Simulation summary

Q: What does r²SCAN give for tetragonal Sr₂GaRuO₆ in I4/m?
A: The overpotential for water oxidation to O₂ is 0.71 V, the free energy change from *OH to *O is 1.03 eV, the OH adsorption free energy is 0.40 eV and the absolute deviation of ΔG_O − ΔG_OH from 1.6 eV is 0.57 eV.